Calculated properties

monoclinic AsPTe3 (No. 12) by r2SCAN+D3(BJ) → calculated VBM–CBM gap 0.15 eV
Rb2TbErSe4 (P2/m) by HSE06 (remark: 4f levels left out) → calculated VBM–CBM gap 2.70 eV
tetragonal CaLuSeS (No. 99) by r2SCAN+SOC → calculated VBM–CBM gap 0.00 eV
orthorhombic FrMnVF6 (No. 74) by HSE06 → calculated VBM–CBM gap 3.36 eV
orthorhombic BaCuSO (No. 47), ε_[001] = +1.5%, uniaxial by AM05 → calculated VBM–CBM gap 0.00 eV
jimboite (Mn3(BO3)2) by HSE06 → calculated VBM–CBM gap 4.23 eV
rhombohedral Na4LaCe3S8 (No. 166) by HSE06 → calculated VBM–CBM gap 2.98 eV
orthorhombic CaTi2O4 (No. 63) by HSE06 → calculated VBM–CBM gap 2.08 eV
monoclinic Ag2CdSiSeS3 (No. 8) by GW (G0W0@r2SCAN) → calculated VBM–CBM gap 1.99 eV
tetragonal FeSbO4 (No. 119) by HSE06 → calculated VBM–CBM gap 4.04 eV
InIr2O6 (P21/m) by HSE06 → calculated VBM–CBM gap 0.63 eV
triclinic SmYbHf2Si8C3N11 (No. 1) by HSE06 (remark: 4f levels left out) → calculated VBM–CBM gap 2.30 eV